Compound	Space group	Case	Method	Remark	Result
rhombohedral KErS2	R-3m, rhombohedral	electrons as charge carriers	r²SCAN with spin–orbit coupling	-	Seebeck coefficient at 300 K and a carrier concentration of 1e+18 cm⁻³ -535 μV K⁻¹; Seebeck coefficient at 300 K and a carrier concentration of 1e+19 cm⁻³ -338 μV K⁻¹; Seebeck coefficient at 300 K and a carrier concentration of 1e+20 cm⁻³ -156 μV K⁻¹; Seebeck coefficient at 300 K and a carrier concentration of 1e+21 cm⁻³ -43 μV K⁻¹
BaIn2	Imma	holes	r²SCAN with spin–orbit coupling	The undoped crystal's own electrons and holes change the coefficient by 10 μV/K or more up to 10²¹ per cm³ at 300 K, up to 10²¹ at 600 K and up to 10²¹ at 900 K, and the second set's often at heavier doping and lower temperature too. Those values hang on the overlap, and on giving electrons and holes the same relaxation time. r2SCAN can close a real gap. HSE06 gives these bands no gap	Seebeck coefficient at 300 K and a carrier concentration of 1e+18 cm⁻³ 1 μV K⁻¹; Seebeck coefficient at 300 K and a carrier concentration of 1e+19 cm⁻³ 1 μV K⁻¹; Seebeck coefficient at 300 K and a carrier concentration of 1e+20 cm⁻³ 1 μV K⁻¹; Seebeck coefficient at 300 K and a carrier concentration of 1e+21 cm⁻³ 10 μV K⁻¹
orthorhombic lithium zinc phosphate	Pna2_1, orthorhombic	p-type carriers	HSE06 with spin–orbit coupling	-	Seebeck coefficient at 300 K and a carrier concentration of 1e+18 cm⁻³ 728 μV K⁻¹; Seebeck coefficient at 300 K and a carrier concentration of 1e+19 cm⁻³ 530 μV K⁻¹; Seebeck coefficient at 300 K and a carrier concentration of 1e+20 cm⁻³ 333 μV K⁻¹; Seebeck coefficient at 300 K and a carrier concentration of 1e+21 cm⁻³ 151 μV K⁻¹
Al2Si2O5(OH)4	P1	electrons	HSE06 with spin–orbit coupling	-	Seebeck coefficient at 300 K and a carrier concentration of 1e+18 cm⁻³ -399 μV K⁻¹; Seebeck coefficient at 300 K and a carrier concentration of 1e+19 cm⁻³ -209 μV K⁻¹; Seebeck coefficient at 300 K and a carrier concentration of 1e+20 cm⁻³ -66 μV K⁻¹
trigonal LaScMoO6	P312, trigonal	p-type carriers	r²SCAN with spin–orbit coupling	-	Seebeck coefficient at 300 K and a carrier concentration of 1e+18 cm⁻³ 714 μV K⁻¹; Seebeck coefficient at 300 K and a carrier concentration of 1e+19 cm⁻³ 516 μV K⁻¹; Seebeck coefficient at 300 K and a carrier concentration of 1e+20 cm⁻³ 319 μV K⁻¹; Seebeck coefficient at 300 K and a carrier concentration of 1e+21 cm⁻³ 131 μV K⁻¹
In7AlP8	F-43m	electrons	HSE06 with spin–orbit coupling	-	Seebeck coefficient at 300 K and a carrier concentration of 1e+18 cm⁻³ -220 μV K⁻¹; Seebeck coefficient at 300 K and a carrier concentration of 1e+19 cm⁻³ -74 μV K⁻¹; Seebeck coefficient at 300 K and a carrier concentration of 1e+20 cm⁻³ -21 μV K⁻¹
orthorhombic Rb2AgVS4	Fddd, orthorhombic	p-type carriers	r²SCAN with spin–orbit coupling	-	Seebeck coefficient at 300 K and a carrier concentration of 1e+18 cm⁻³ 626 μV K⁻¹; Seebeck coefficient at 300 K and a carrier concentration of 1e+19 cm⁻³ 428 μV K⁻¹; Seebeck coefficient at 300 K and a carrier concentration of 1e+20 cm⁻³ 237 μV K⁻¹; Seebeck coefficient at 300 K and a carrier concentration of 1e+21 cm⁻³ 87 μV K⁻¹
orthorhombic Pt2NiGe	Fmmm, orthorhombic	p-type carriers	HSE06 with spin–orbit coupling	-	Seebeck coefficient at 300 K and a carrier concentration of 1e+18 cm⁻³ 20 μV K⁻¹; Seebeck coefficient at 300 K and a carrier concentration of 1e+19 cm⁻³ 20 μV K⁻¹; Seebeck coefficient at 300 K and a carrier concentration of 1e+20 cm⁻³ 25 μV K⁻¹; Seebeck coefficient at 300 K and a carrier concentration of 1e+21 cm⁻³ 40 μV K⁻¹
BaAl2Si3O4N4	Cmc21	electrons	r²SCAN with spin–orbit coupling	-	Seebeck coefficient at 300 K and a carrier concentration of 1e+18 cm⁻³ -424 μV K⁻¹; Seebeck coefficient at 300 K and a carrier concentration of 1e+19 cm⁻³ -232 μV K⁻¹; Seebeck coefficient at 300 K and a carrier concentration of 1e+20 cm⁻³ -79 μV K⁻¹
tetragonal ordered AlSb0.5As0.5	I-42d, tetragonal	electrons as charge carriers	HSE06 with spin–orbit coupling	-	Seebeck coefficient at 300 K and a carrier concentration of 1e+18 cm⁻³ -473 μV K⁻¹; Seebeck coefficient at 300 K and a carrier concentration of 1e+19 cm⁻³ -278 μV K⁻¹; Seebeck coefficient at 300 K and a carrier concentration of 1e+20 cm⁻³ -109 μV K⁻¹; Seebeck coefficient at 300 K and a carrier concentration of 1e+21 cm⁻³ -31 μV K⁻¹
cubic pyrochlore calcium pyrotantalate	-	electrons as charge carriers	r²SCAN with spin–orbit coupling	-	Seebeck coefficient at 300 K and a carrier concentration of 1e+18 cm⁻³ -551 μV K⁻¹; Seebeck coefficient at 300 K and a carrier concentration of 1e+19 cm⁻³ -356 μV K⁻¹; Seebeck coefficient at 300 K and a carrier concentration of 1e+20 cm⁻³ -183 μV K⁻¹; Seebeck coefficient at 300 K and a carrier concentration of 1e+21 cm⁻³ -83 μV K⁻¹
monoclinic La2CrO6	C2/c, monoclinic	electrons as charge carriers	HSE06 with spin–orbit coupling	The electrons are so heavy that they may hop rather than move in bands, which the calculation assumes	Seebeck coefficient at 300 K and a carrier concentration of 1e+18 cm⁻³ -731 μV K⁻¹; Seebeck coefficient at 300 K and a carrier concentration of 1e+19 cm⁻³ -533 μV K⁻¹; Seebeck coefficient at 300 K and a carrier concentration of 1e+20 cm⁻³ -337 μV K⁻¹; Seebeck coefficient at 300 K and a carrier concentration of 1e+21 cm⁻³ -163 μV K⁻¹
cubic ZrRh3B	Pm-3m, cubic	p-type carriers	r²SCAN with spin–orbit coupling	The undoped crystal's own electrons and holes change the coefficient by 10 μV/K or more up to 10²⁰ per cm³ at 300 K, up to 10²⁰ at 600 K and up to 10²¹ at 900 K, and the second set's often at heavier doping and lower temperature too. Those values, of which some even have their sign reversed, hang on the overlap, and on giving electrons and holes the same relaxation time. r2SCAN can close a real gap. HSE06 gives these bands no gap	Seebeck coefficient at 300 K and a carrier concentration of 1e+18 cm⁻³ -11 μV K⁻¹; Seebeck coefficient at 300 K and a carrier concentration of 1e+19 cm⁻³ -10 μV K⁻¹; Seebeck coefficient at 300 K and a carrier concentration of 1e+20 cm⁻³ 6 μV K⁻¹; Seebeck coefficient at 300 K and a carrier concentration of 1e+21 cm⁻³ 69 μV K⁻¹
α-stannous oxide	P4/nmm, tetragonal	electrons as charge carriers	r²SCAN with spin–orbit coupling	The undoped crystal's own electrons and holes change the coefficient by 10 μV/K or more up to 10¹⁹ per cm³ at 300 K, up to 10¹⁹ at 600 K and up to 10²⁰ at 900 K, and the second set's often at heavier doping and lower temperature too. Those values hang on the gap, and on giving electrons and holes the same relaxation time. r2SCAN usually makes a gap too narrow. HSE06 gives these bands a gap of 0.27 eV	Seebeck coefficient at 300 K and a carrier concentration of 1e+18 cm⁻³ -114 μV K⁻¹; Seebeck coefficient at 300 K and a carrier concentration of 1e+19 cm⁻³ -138 μV K⁻¹; Seebeck coefficient at 300 K and a carrier concentration of 1e+20 cm⁻³ -64 μV K⁻¹
orthorhombic BaAsF	Cmcm, orthorhombic	p-type carriers	r²SCAN with spin–orbit coupling	The undoped crystal's own electrons and holes change the coefficient by 10 μV/K or more up to 10²⁰ per cm³ at 300 K, up to 10²¹ at 600 K and up to 10²¹ at 900 K, and the second set's often at heavier doping and lower temperature too. Those values, of which some even have their sign reversed, hang on the overlap, and on giving electrons and holes the same relaxation time. r2SCAN can close a real gap. HSE06 gives these bands no gap	Seebeck coefficient at 300 K and a carrier concentration of 1e+18 cm⁻³ -2 μV K⁻¹; Seebeck coefficient at 300 K and a carrier concentration of 1e+19 cm⁻³ -2 μV K⁻¹; Seebeck coefficient at 300 K and a carrier concentration of 1e+20 cm⁻³ 2 μV K⁻¹; Seebeck coefficient at 300 K and a carrier concentration of 1e+21 cm⁻³ 2 μV K⁻¹
MgPdTeO6	P-31c	holes	r²SCAN with spin–orbit coupling	-	Seebeck coefficient at 300 K and a carrier concentration of 1e+18 cm⁻³ 784 μV K⁻¹; Seebeck coefficient at 300 K and a carrier concentration of 1e+19 cm⁻³ 585 μV K⁻¹; Seebeck coefficient at 300 K and a carrier concentration of 1e+20 cm⁻³ 387 μV K⁻¹; Seebeck coefficient at 300 K and a carrier concentration of 1e+21 cm⁻³ 190 μV K⁻¹
Ca3SnH2	Cmcm	holes	HSE06 with spin–orbit coupling	-	Seebeck coefficient at 300 K and a carrier concentration of 1e+18 cm⁻³ 450 μV K⁻¹; Seebeck coefficient at 300 K and a carrier concentration of 1e+19 cm⁻³ 258 μV K⁻¹; Seebeck coefficient at 300 K and a carrier concentration of 1e+20 cm⁻³ 101 μV K⁻¹; Seebeck coefficient at 300 K and a carrier concentration of 1e+21 cm⁻³ 65 μV K⁻¹
tetragonal NaMgAs	P4/nmm, tetragonal	electrons as charge carriers	HSE06 with spin–orbit coupling	-	Seebeck coefficient at 300 K and a carrier concentration of 1e+18 cm⁻³ -256 μV K⁻¹; Seebeck coefficient at 300 K and a carrier concentration of 1e+19 cm⁻³ -96 μV K⁻¹; Seebeck coefficient at 300 K and a carrier concentration of 1e+20 cm⁻³ -29 μV K⁻¹
xenotime thulium orthophosphate	-	p-type carriers	r²SCAN with spin–orbit coupling	-	Seebeck coefficient at 300 K and a carrier concentration of 1e+18 cm⁻³ 666 μV K⁻¹; Seebeck coefficient at 300 K and a carrier concentration of 1e+19 cm⁻³ 469 μV K⁻¹; Seebeck coefficient at 300 K and a carrier concentration of 1e+20 cm⁻³ 275 μV K⁻¹; Seebeck coefficient at 300 K and a carrier concentration of 1e+21 cm⁻³ 124 μV K⁻¹
tetragonal BaMgAsF	P4/nmm, tetragonal	electrons as charge carriers	HSE06 with spin–orbit coupling	-	Seebeck coefficient at 300 K and a carrier concentration of 1e+18 cm⁻³ -397 μV K⁻¹; Seebeck coefficient at 300 K and a carrier concentration of 1e+19 cm⁻³ -208 μV K⁻¹; Seebeck coefficient at 300 K and a carrier concentration of 1e+20 cm⁻³ -70 μV K⁻¹
monoclinic Zn(NH3)2Se4	P2_1, monoclinic	electrons as charge carriers	HSE06 with spin–orbit coupling	-	Seebeck coefficient at 300 K and a carrier concentration of 1e+18 cm⁻³ -533 μV K⁻¹; Seebeck coefficient at 300 K and a carrier concentration of 1e+19 cm⁻³ -336 μV K⁻¹; Seebeck coefficient at 300 K and a carrier concentration of 1e+20 cm⁻³ -148 μV K⁻¹; Seebeck coefficient at 300 K and a carrier concentration of 1e+21 cm⁻³ -31 μV K⁻¹
tetragonal ordered Ga0.75Al0.25P	I-42m, tetragonal	p-type carriers	HSE06 with spin–orbit coupling	-	Seebeck coefficient at 300 K and a carrier concentration of 1e+18 cm⁻³ 527 μV K⁻¹; Seebeck coefficient at 300 K and a carrier concentration of 1e+19 cm⁻³ 333 μV K⁻¹; Seebeck coefficient at 300 K and a carrier concentration of 1e+20 cm⁻³ 162 μV K⁻¹; Seebeck coefficient at 300 K and a carrier concentration of 1e+21 cm⁻³ 46 μV K⁻¹
orthorhombic P4ON6	Pnnm, orthorhombic	electrons as charge carriers	r²SCAN with spin–orbit coupling	-	Seebeck coefficient at 300 K and a carrier concentration of 1e+18 cm⁻³ -565 μV K⁻¹; Seebeck coefficient at 300 K and a carrier concentration of 1e+19 cm⁻³ -367 μV K⁻¹; Seebeck coefficient at 300 K and a carrier concentration of 1e+20 cm⁻³ -175 μV K⁻¹; Seebeck coefficient at 300 K and a carrier concentration of 1e+21 cm⁻³ -45 μV K⁻¹
trigonal WMoSeS3	P3m1, trigonal	p-type carriers	r²SCAN with spin–orbit coupling	The undoped crystal's own electrons and holes change the coefficient by 10 μV/K or more up to 10¹⁹ per cm³ at 900 K, and the second set's often at heavier doping and lower temperature too. Those values hang on the gap, and on giving electrons and holes the same relaxation time. r2SCAN usually makes a gap too narrow. HSE06 gives these bands a gap of 1.08 eV	Seebeck coefficient at 300 K and a carrier concentration of 1e+18 cm⁻³ 458 μV K⁻¹; Seebeck coefficient at 300 K and a carrier concentration of 1e+19 cm⁻³ 263 μV K⁻¹; Seebeck coefficient at 300 K and a carrier concentration of 1e+20 cm⁻³ 103 μV K⁻¹; Seebeck coefficient at 300 K and a carrier concentration of 1e+21 cm⁻³ 36 μV K⁻¹